Calculated properties

- Zn2MoO4(TeO3) (P2_1): DFT-HSE06 net moment 0.00 μB/formula unit
- Ca2CuIn3 (Cm): DFT-r2SCAN total magnetic moment per formula unit 0.00 μB
- BaYCu11O8 (P222_1): r2SCAN+U total spin moment 0.00 μB per formula unit
- Fe4Ni (Fmmm): DFT-PBEsol magnetic moment 9.53 μB per formula unit